First-principles data

Q: What does r2SCAN give for Sb substituting for Sn (site 2 of 4) in Sn2GeSi2 in P1 (1 in 12) (remark: doubtful)?
A: The substitution energy is 0.6 eV.